## amorphous Hf57Al43 oxynitride with 18% N
r²SCAN+rVV10 results
remark: a learned potential made the glass; this method failed its lab check; its conductivities tend to be low
harmonic (Allen-Feldman) thermal conductivity at 100 K: 0.355 W m-1 K-1
harmonic (Allen-Feldman) thermal conductivity at 150 K: 0.513 W m-1 K-1
harmonic (Allen-Feldman) thermal conductivity at 200 K: 0.640 W m-1 K-1
harmonic (Allen-Feldman) thermal conductivity at 250 K: 0.738 W m-1 K-1
harmonic (Allen-Feldman) thermal conductivity at 400 K: 0.905 W m-1 K-1
harmonic (Allen-Feldman) thermal conductivity at 500 K: 0.960 W m-1 K-1

## amorphous Se-Te-Ge (34 at.% Te and 30 at.% Ge, balance Se)
r²SCAN+rVV10 results
remark: a learned potential made the glass; this method failed its lab check; its conductivities tend to be low
harmonic (Allen-Feldman) thermal conductivity at 100 K: 0.120 W m-1 K-1
harmonic (Allen-Feldman) thermal conductivity at 150 K: 0.126 W m-1 K-1
harmonic (Allen-Feldman) thermal conductivity at 200 K: 0.129 W m-1 K-1
harmonic (Allen-Feldman) thermal conductivity at 250 K: 0.130 W m-1 K-1
harmonic (Allen-Feldman) thermal conductivity at 400 K: 0.131 W m-1 K-1
harmonic (Allen-Feldman) thermal conductivity at 500 K: 0.132 W m-1 K-1

## amorphous Si₀.₆₃C₀.₁₉₂N₀.₁₇₈:H (27 at.% H, ρ = 2.032 g/cm³)
r²SCAN+rVV10 results
remark: a learned potential made the glass; this method failed its lab check; its conductivities tend to be low
harmonic (Allen-Feldman) thermal conductivity at 600 K: 0.671 W m-1 K-1

## amorphous Si91Zr9 oxynitride with 50% N
r²SCAN+rVV10 results
remark: a learned potential made the glass; this method failed its lab check; its conductivities tend to be low
harmonic (Allen-Feldman) thermal conductivity at 600 K: 1.27 W m-1 K-1

## amorphous Si11Te57S32
r²SCAN+rVV10 results
remark: a learned potential made the glass; the alloy has partly unmixed; this method failed its lab check; its conductivities tend to be low
harmonic (Allen-Feldman) thermal conductivity at 100 K: 0.130 W m-1 K-1
harmonic (Allen-Feldman) thermal conductivity at 150 K: 0.137 W m-1 K-1
harmonic (Allen-Feldman) thermal conductivity at 200 K: 0.141 W m-1 K-1
harmonic (Allen-Feldman) thermal conductivity at 250 K: 0.142 W m-1 K-1
harmonic (Allen-Feldman) thermal conductivity at 400 K: 0.145 W m-1 K-1
harmonic (Allen-Feldman) thermal conductivity at 500 K: 0.145 W m-1 K-1

## amorphous Sn66Zn27Hf7 oxide
r²SCAN+rVV10 results
remark: a learned potential made the glass; this method failed its lab check; its conductivities tend to be low
harmonic (Allen-Feldman) thermal conductivity at 100 K: 0.437 W m-1 K-1
harmonic (Allen-Feldman) thermal conductivity at 150 K: 0.585 W m-1 K-1
harmonic (Allen-Feldman) thermal conductivity at 200 K: 0.689 W m-1 K-1
harmonic (Allen-Feldman) thermal conductivity at 250 K: 0.762 W m-1 K-1
harmonic (Allen-Feldman) thermal conductivity at 400 K: 0.877 W m-1 K-1
harmonic (Allen-Feldman) thermal conductivity at 500 K: 0.911 W m-1 K-1